Task: estimate the MACE-MPA-0 (machine-learned potential) result for LuCoH3 (space group Cmcm).
Answer: unit cell volume 169.5 Å³, number of atoms in the cell 20 and volume per atom 8.475 Å³